Calculated properties

formula; symmetry; system; theory; remark; result
Zr₃Pd₄Bi₂Sb₂; I-42m; conduction electrons; HSE06 with spin–orbit coupling; -; "thermopower S with 1e+18 carriers/cm³ at 900 K -158 μV/K; thermopower S with 1e+19 carriers/cm³ at 900 K -358 μV/K; thermopower S with 1e+20 carriers/cm³ at 900 K -242 μV/K; thermopower S with 1e+21 carriers/cm³ at 900 K -128 μV/K"
InAl₇N₈; Cm; conduction electrons; r2SCAN with spin–orbit coupling; -; "thermopower S with 1e+18 carriers/cm³ at 900 K -482 μV/K; thermopower S with 1e+19 carriers/cm³ at 900 K -287 μV/K; thermopower S with 1e+20 carriers/cm³ at 900 K -117 μV/K"
MgZn₇O₈; P3m1; conduction electrons; r2SCAN with spin–orbit coupling; -; "thermopower S with 1e+18 carriers/cm³ at 900 K -451 μV/K; thermopower S with 1e+19 carriers/cm³ at 900 K -258 μV/K; thermopower S with 1e+20 carriers/cm³ at 900 K -100 μV/K"
Cu₃PSe₂S₂; Pmn2₁; conduction electrons; r2SCAN with spin–orbit coupling; The undoped crystal's own electrons and holes change the coefficient by 10 μV/K or more up to 10¹⁹ per cm³ at 900 K, and the second set's often at heavier doping and lower temperature too. Those values hang on the gap, and on giving electrons and holes the same relaxation time. r2SCAN usually makes a gap too narrow. HSE06 gives these bands a gap of 1.56 eV; "thermopower S with 1e+18 carriers/cm³ at 900 K -278 μV/K; thermopower S with 1e+19 carriers/cm³ at 900 K -491 μV/K; thermopower S with 1e+20 carriers/cm³ at 900 K -319 μV/K; thermopower S with 1e+21 carriers/cm³ at 900 K -141 μV/K"
LiAuF6; R-3; electrons; r2SCAN with spin–orbit coupling; The electrons are so heavy that they may hop rather than move in bands, which the calculation assumes; "thermopower S with 1e+18 carriers/cm³ at 900 K -903 μV/K; thermopower S with 1e+19 carriers/cm³ at 900 K -704 μV/K; thermopower S with 1e+20 carriers/cm³ at 900 K -506 μV/K; thermopower S with 1e+21 carriers/cm³ at 900 K -306 μV/K"
Bi₄As₂S₃; P-3m1; conduction electrons; r2SCAN with spin–orbit coupling; The undoped crystal's own electrons and holes change the coefficient by 10 μV/K or more up to 10¹⁹ per cm³ at 300 K, up to 10²⁰ at 600 K and up to 10²⁰ at 900 K, and the second set's often at heavier doping and lower temperature too. Those values, of which some even have their sign reversed, hang on the gap, and on giving electrons and holes the same relaxation time. r2SCAN usually makes a gap too narrow. HSE06 gives these bands a gap of 0.10 eV; thermopower S with 1e+20 carriers/cm³ at 900 K -64 μV/K
SiSe2; P21/c; electrons; r2SCAN with spin–orbit coupling; -; "thermopower S with 1e+18 carriers/cm³ at 900 K -713 μV/K; thermopower S with 1e+19 carriers/cm³ at 900 K -515 μV/K; thermopower S with 1e+20 carriers/cm³ at 900 K -317 μV/K; thermopower S with 1e+21 carriers/cm³ at 900 K -129 μV/K"
BiInTe₂; R3m; conduction electrons; r2SCAN with spin–orbit coupling; The undoped crystal's own electrons and holes change the coefficient by 10 μV/K or more up to 10²⁰ per cm³ at 300 K, up to 10²⁰ at 600 K and up to 10²⁰ at 900 K, and the second set's often at heavier doping and lower temperature too. Those values, of which some even have their sign reversed, hang on the overlap, and on giving electrons and holes the same relaxation time. r2SCAN can close a real gap. HSE06 gives these bands no gap; "thermopower S with 1e+18 carriers/cm³ at 900 K 12 μV/K; thermopower S with 1e+19 carriers/cm³ at 900 K 6 μV/K; thermopower S with 1e+20 carriers/cm³ at 900 K -47 μV/K; thermopower S with 1e+21 carriers/cm³ at 900 K -97 μV/K"